{"compound": "amorphous Al0.72Pb0.28O1.36", "method": "r2SCAN with HSE06's shift", "remark": "a learned potential made the glass", "calculated Tauc-plot optical bandgap [eV]": 3.72, "optical constant n at 633 nm": 1.900}
{"compound": "amorphous Zr0.4Hf0.32Al0.28O1.86", "method": "r2SCAN with HSE06's shift", "remark": "a learned potential made the glass", "calculated Tauc-plot optical bandgap [eV]": 5.340, "optical constant n at 633 nm": 2.052}
{"compound": "amorphous Hf0.54Mg0.34Si0.12O1.66", "method": "r2SCAN with HSE06's shift", "remark": "a learned potential made the glass", "calculated Tauc-plot optical bandgap [eV]": 5.741, "optical constant n at 633 nm": 1.903}
{"compound": "amorphous Hf0.61Al0.26Zr0.13OxNy (N/(N+O) = 0.42)", "method": "r2SCAN with HSE06's shift", "remark": "a learned potential made the glass", "calculated Tauc-plot optical bandgap [eV]": 3.496, "optical constant n at 633 nm": 2.325}
{"compound": "amorphous Hf0.75Si0.13Ge0.12O2", "method": "r2SCAN with HSE06's shift", "remark": "a learned potential made the glass", "calculated Tauc-plot optical bandgap [eV]": 5.531, "optical constant n at 633 nm": 1.961}
{"compound": "amorphous Ge26Se55Si19", "method": "r2SCAN with HSE06's shift", "remark": "a learned potential made the glass; this method failed a lab check: Tauc gap, between like materials", "calculated Tauc-plot optical bandgap [eV]": 1.45}
{"compound": "amorphous Ge32S39Te29", "method": "r2SCAN with HSE06's shift", "remark": "a learned potential made the glass; this method failed a lab check: Tauc gap, between like materials", "calculated Tauc-plot optical bandgap [eV]": 1.116}
{"compound": "amorphous Ge10Se62Te28", "method": "r2SCAN with HSE06's shift", "remark": "a learned potential made the glass; this method failed a lab check: Tauc gap, between like materials", "calculated Tauc-plot optical bandgap [eV]": 1.012}
{"compound": "amorphous Zr0.38Ta0.22Hf0.2Ti0.2O2.11", "method": "r2SCAN with HSE06's shift", "remark": "a learned potential made the glass", "calculated Tauc-plot optical bandgap [eV]": 4.530, "optical constant n at 633 nm": 2.168}
{"compound": "amorphous Si0.56Sr0.23Al0.15B0.06O1.665", "method": "r2SCAN with HSE06's shift", "remark": "a learned potential made the glass", "calculated Tauc-plot optical bandgap [eV]": 6.481, "optical constant n at 633 nm": 1.562}
{"compound": "amorphous Ge9S78Sb13", "method": "r2SCAN with HSE06's shift", "remark": "a learned potential made the glass; this method failed a lab check: Tauc gap, between like materials", "calculated Tauc-plot optical bandgap [eV]": 2.016}
{"compound": "amorphous Y0.45Si0.29Zr0.26O1.775", "method": "r2SCAN with HSE06's shift", "remark": "a learned potential made the glass", "calculated Tauc-plot optical bandgap [eV]": 5.51, "optical constant n at 633 nm": 1.920}
{"compound": "amorphous Zr53Ta27Hf14Sr6 oxide", "method": "r2SCAN with HSE06's shift", "remark": "a learned potential made the glass", "calculated Tauc-plot optical bandgap [eV]": 4.90, "optical constant n at 633 nm": 2.142}
{"compound": "amorphous P12Te88", "method": "r2SCAN with HSE06's shift", "remark": "a learned potential made the glass; this method failed a lab check: Tauc gap, between like materials", "calculated Tauc-plot optical bandgap [eV]": 0.580}
{"compound": "amorphous Si0.74Al0.26OxNy (N/(N+O) = 0.08)", "method": "r2SCAN with HSE06's shift", "remark": "a learned potential made the glass", "calculated Tauc-plot optical bandgap [eV]": 6.132, "optical constant n at 633 nm": 1.532}
{"compound": "amorphous Ge28Sb7Si6Te59", "method": "r2SCAN with HSE06's shift", "remark": "a learned potential made the glass; this method failed a lab check: Tauc gap, between like materials", "calculated Tauc-plot optical bandgap [eV]": 0.563}
{"compound": "amorphous Ge27S22Se20Si31", "method": "r2SCAN with HSE06's shift", "remark": "a learned potential made the glass; this method failed a lab check: Tauc gap, between like materials", "calculated Tauc-plot optical bandgap [eV]": 1.318}
{"compound": "amorphous Ge19Sb34Se24Te23", "method": "r2SCAN with HSE06's shift", "remark": "a learned potential made the glass; this method failed a lab check: Tauc gap, between like materials", "calculated Tauc-plot optical bandgap [eV]": 0.666}
{"compound": "amorphous Ge30Sb16Se6Te48", "method": "r2SCAN with HSE06's shift", "remark": "a learned potential made the glass; this method failed a lab check: Tauc gap, between like materials", "calculated Tauc-plot optical bandgap [eV]": 0.593}
{"compound": "amorphous Si0.8Ca0.2O1.8", "method": "r2SCAN with HSE06's shift", "remark": "a learned potential made the glass", "calculated Tauc-plot optical bandgap [eV]": 6.842, "optical constant n at 633 nm": 1.528}
{"compound": "amorphous Si0.81Zr0.19O2", "method": "r2SCAN with HSE06's shift", "remark": "a learned potential made the glass", "calculated Tauc-plot optical bandgap [eV]": 6.050, "optical constant n at 633 nm": 1.587}
{"compound": "amorphous Al0.73Nb0.27O1.77", "method": "r2SCAN with HSE06's shift", "remark": "a learned potential made the glass", "calculated Tauc-plot optical bandgap [eV]": 4.437, "optical constant n at 633 nm": 1.878}
{"compound": "amorphous Al0.74Si0.19B0.07OxNy (N/(N+O) = 0.44)", "method": "r2SCAN with HSE06's shift", "remark": "a learned potential made the glass", "calculated Tauc-plot optical bandgap [eV]": 4.893, "optical constant n at 633 nm": 1.838}
{"compound": "amorphous Nb0.39Ti0.36Ba0.25O1.945", "method": "r2SCAN with HSE06's shift", "remark": "a learned potential made the glass", "calculated Tauc-plot optical bandgap [eV]": 4.243, "optical constant n at 633 nm": 2.137}